Computed values

SrNiF6 (space group R-3m), at 16 GPa by HSE06 -> calculated band gap 4.06 eV
HgGe2S4 (space group I4/m) by HSE06 -> calculated band gap 2.04 eV